DFT results

PrHo₃S₆ (P2₁/m), substitutional N on the S site, Wyckoff 2e, x = 0.39, y = 0.25, z = 0.56
functional: r²SCAN with HSE06 band edges
remark: further charges may be stable
luminescence band width at 300 K for capture of an electron by the defect with charge 0: 0.46 eV

TiCa<sub>4</sub>N<sub>4</sub> (P-1), titanium-site vacancy
functional: r²SCAN with HSE06 band edges
luminescence band width at 300 K for capture of an electron by the defect with charge +2: 0.42 eV

molybdenite (molybdenum(IV) sulfide) (P6<sub>3</sub>/mmc), potassium replacing molybdenum
functional: HSE06
luminescence band width at 300 K for capture of an electron by the defect with charge -1: 0.24 eV

AgInGeTe4 (I-4), Ge vacancy
functional: r²SCAN+rVV10 with HSE06 band edges
remark: further charges may be stable
emission linewidth at 300 K for hole capture by the -1 charge state: 0.28 eV

monoclinic strontium metaniobate, niobium-site vacancy, 4e Wyckoff site, (x, y, z) = (0.48, 0.03, 0.36)
functional: r²SCAN with HSE06 band edges
emission linewidth at 300 K for hole capture by the -1 charge state: 0.72 eV

chalcopyrite ZnSiAs2 (I-42d), As on Zn's site
functional: r²SCAN with HSE06 band edges
emission linewidth at 300 K for hole capture by the 0 charge state: 0.40 eV

rutile titania (P4<sub>2</sub>/mnm), niobium replacing titanium
functional: HSE06
remark: further charges may be stable
emission linewidth at 300 K for hole capture by the 0 charge state: 0.68 eV

cubic hafnium(IV) nitride, nitrogen-site vacancy
functional: r²SCAN with HSE06 band edges
remark: further charges may be stable
luminescence band width at 300 K for capture of an electron by the defect with charge +2: 0.37 eV

B1 strontium telluride, nitrogen replacing tellurium
functional: r²SCAN+rVV10 with HSE06 band edges
remark: further charges may be stable
luminescence band width at 300 K for capture of an electron by the defect with charge 0: 0.42 eV

silver metasilicate (P2<sub>1</sub>2<sub>1</sub>2<sub>1</sub>), aluminum replacing silicon
functional: r²SCAN with HSE06 band edges
remark: further charges may be stable
luminescence band width at 300 K for capture of an electron by the defect with charge 0: 0.47 eV

ZnSr<sub>2</sub>P<sub>2</sub> (Cmc2<sub>1</sub>), antisite zinc on the phosphorus sublattice, Wyckoff position 4a (0, 0.17, 0.72)
functional: r²SCAN+rVV10 with HSE06 band edges
remark: further charges may be stable
luminescence band width at 300 K for capture of an electron by the defect with charge +1: 0.32 eV

ZnHgMg<sub>2</sub>S<sub>4</sub> (I-42m), zinc-site vacancy
functional: r²SCAN with HSE06 band edges
remark: further charges may be stable
luminescence band width at 300 K for capture of an electron by the defect with charge -1: 0.42 eV

MgZnO2 (P3m1), N on O's site, site 1a at 0 0 0.61
functional: r²SCAN with HSE06 band edges
emission linewidth at 300 K for hole capture by the -1 charge state: 0.50 eV

GaZnON (Pca2<sub>1</sub>), antisite nitrogen on the oxygen sublattice
functional: r²SCAN with HSE06 band edges
luminescence band width at 300 K for capture of an electron by the defect with charge 0: 0.36 eV

Ga<sub>3</sub>Cu<sub>3</sub>SiSe<sub>8</sub> (P-4), fluorine replacing selenium, site multiplicity 4, Wyckoff letter h, frac. coords 0.25 0.25 0.39
functional: r²SCAN with HSE06 band edges
emission linewidth at 300 K for hole capture by the 0 charge state: 0.38 eV

Zr<sub>3</sub>GeO<sub>8</sub> (I-42m), oxygen-site vacancy, 8i position, fractional coordinates 0.21, 0.21, 0.41
functional: DD-RSH-CAM
emission linewidth at 300 K for hole capture by the -1 charge state: 0.61 eV

monoclinic aluminium niobate, chlorine replacing oxygen, 4i position, fractional coordinates 0.37, 0, 0.81
functional: r²SCAN with HSE06 band edges
remark: further charges may be stable
emission linewidth at 300 K for hole capture by the 0 charge state: 0.69 eV

Al<sub>2</sub>La<sub>4</sub>O<sub>9</sub> (P2<sub>1</sub>/c), aluminum self-interstitial
functional: r²SCAN with HSE06 band edges
remark: further charges may be stable
emission linewidth at 300 K for hole capture by the +1 charge state: 0.66 eV

MgCu<sub>2</sub>SiS<sub>4</sub> (Pmn2<sub>1</sub>), phosphorus replacing silicon
functional: r²SCAN with HSE06 band edges
emission linewidth at 300 K for hole capture by the 0 charge state: 0.39 eV

Li5TlO4 (P42/nmc), O vacancy, site 8g at 0.25 0.64 0.02
functional: r²SCAN with HSE06 band edges
remark: further charges may be stable
luminescence band width at 300 K for capture of an electron by the defect with charge +1: 0.55 eV

MgZn7Se8 (F-43m), Zr on Mg's site
functional: r²SCAN with HSE06 band edges
remark: further charges may be stable
emission linewidth at 300 K for hole capture by the +1 charge state: 0.29 eV

ceria (cerium(IV) oxide), hydrogen interstitial
functional: HSE06
emission linewidth at 300 K for hole capture by the 0 charge state: 0.53 eV

BaAl2(P2O7)2 (P-1), Mg on Al's site
functional: r²SCAN with HSE06 band edges
remark: further charges may be stable
luminescence band width at 300 K for capture of an electron by the defect with charge 0: 0.90 eV

TiMg<sub>6</sub>O<sub>8</sub> (Fm-3m), titanium self-interstitial
functional: r²SCAN with HSE06 band edges
emission linewidth at 300 K for hole capture by the +3 charge state: 0.96 eV

TiGeO4 (Cmmm), Nb on Ti's site
functional: r²SCAN with HSE06 band edges
remark: further charges may be stable
emission linewidth at 300 K for hole capture by the 0 charge state: 0.58 eV

Li3BN2 (P21/c), O on N's site, site 4e at 0.49 0.2 0.13
functional: r²SCAN with HSE06 band edges
emission linewidth at 300 K for hole capture by the 0 charge state: 0.93 eV

alpha-silicon nitride (P31c), potassium replacing silicon, on the 6c site with fractional coordinates (0.08, 0.51, 0)
functional: r²SCAN with HSE06 band edges
remark: further charges may be stable
emission linewidth at 300 K for hole capture by the -2 charge state: 0.78 eV

ordered ZnSe<sub>0.875</sub>S<sub>0.125</sub> (F-43m), antisite selenium on the zinc sublattice, 16e Wyckoff site, (x, y, z) = (0.62, 0.62, 0.62)
functional: r²SCAN with HSE06 band edges
remark: further charges may be stable
emission linewidth at 300 K for hole capture by the -2 charge state: 0.43 eV

copper aluminum telluride (I-42d), copper self-interstitial
functional: r²SCAN+rVV10 with HSE06 band edges
emission linewidth at 300 K for hole capture by the 0 charge state: 0.32 eV

N-niobia, oxygen-site vacancy, 4i position, fractional coordinates 0.3, 0, 0.78
functional: HSE06
remark: further charges may be stable; By its imaginary polar vibration the perfect crystal would distort at 0 K, and these numbers are for the undistorted form
emission linewidth at 300 K for hole capture by the +1 charge state: 0.75 eV

In<sub>2</sub>MoO<sub>10</sub>Te<sub>2</sub> (P2<sub>1</sub>/c), nitrogen replacing oxygen, 4e Wyckoff site, (x, y, z) = (0.08, 0.05, 0.33)
functional: r²SCAN+rVV10 with HSE06 band edges
luminescence band width at 300 K for capture of an electron by the defect with charge 0: 0.65 eV

Nb<sub>6</sub>LiCl<sub>19</sub> (Pmma), selenium replacing chlorine, Wyckoff position 4j (0.15, 0.5, 0.93)
functional: r²SCAN+rVV10 with HSE06 band edges
emission linewidth at 300 K for hole capture by the -1 charge state: 0.29 eV